Simulation summary

crystal, symmetry, functional, remark, result
Pd2Y3, No. 12, r2SCAN, -, total magnetic moment 0.51 μB per formula unit
PdCoRhV, No. 47, MS-PBEl, doubtful; another spin order may be lower, total magnetic moment per formula unit 0.78 μB